When CaZn2In in P4/mmm is calculated with MS2, the average DOS within approximately ±0.2 eV of the Fermi level is 0.486 states/eV per atom.

When PdNi$_2$Ga in No. 123 is calculated with DFT (PBEsol), the average DOS within approximately ±0.2 eV of the Fermi level is 0.910 states/eV per atom, the mean magnitude of the group velocity on the Fermi surface is 2.563 10⁵ m/s, the spin polarisation of the electronic states near the Fermi level is -41.59 % and the largest atomic spin magnetic moment is 0.342 μ_B.